Computed values

Within r2SCAN shifted to the HSE06 gap, La2PdScO6 (#12) is found to have a refractive index n (λ → ∞) of 2.30, a clamped-ion dielectric permittivity ε(∞) of 5.29, a real part of the complex refractive index at 589 nm of 2.48, a Δn (long-wavelength limit) of 0.138, a birefringence Δn at 589 nm of 0.360 and a threshold energy for direct absorption of 1 per micrometer of 2.59 eV.